First-principles data

crystal & functional & remark & ΔV$_{th}$ [V] & increase in stack thickness [Å] & excess energy per cation over the crystalline oxide [eV] \\
\hline
amorphous SiO$_2$/predominantly crystalline HfO$_2$ with an oxide layer of 75% boron and 25% gallium & r²SCAN & a learned potential made the glass & 0.026 & 2.164 & 0.188 \\
amorphous SiO2/largely crystalline HfO2 with an oxide layer of 75% Al and 25% Zr & r²SCAN & a learned potential made the glass & 0.137 & 2.119 & 0.393 \\
amorphous SiO2/largely crystalline HfO2 with an oxide layer of 50% Ga and 50% Tc & r²SCAN & a learned potential made the glass & -0.066 & 4.043 & 0.026 \\
a-SiO$_2$/(Ga,Pr)O$_x$/a-HfO$_2$ (Ga:Pr = 50:50 in the interlayer) & r²SCAN & a learned potential made the glass & -0.323 & 2.42 & -0.105 \\
amorphous-SiO$_2$/mostly crystalline HfO$_2$ interface with an oxide layer of Ho at a dose of 10.9×10¹⁴ cations per cm² & r²SCAN & a learned potential made the glass; this method failed its lab check & -0.715 & 3.700 & 0.021 \\
amorphous SiO2/largely crystalline HfO2 with an oxide layer of 50% Mo and 50% Yb & r²SCAN & a learned potential made the glass & -0.118 & 3.447 & -0.090 \\
amorphous SiO2/largely crystalline HfO2 with an oxide layer of 50% Be and 50% V & r²SCAN & a learned potential made the glass & 0.004 & 2.351 & 0.193 \\
amorphous-SiO$_2$/mostly crystalline HfO$_2$ interface with an oxide layer of Sc at a dose of 10.9×10¹⁴ cations per cm² & r²SCAN & a learned potential made the glass; this method failed its lab check & -0.152 & 3.130 & 0.190 \\
amorphous SiO$_2$/predominantly crystalline HfO$_2$ with an oxide layer of 50% bismuth and 50% rubidium & r²SCAN & a learned potential made the glass & -1.422 & 3.035 & -1.209 \\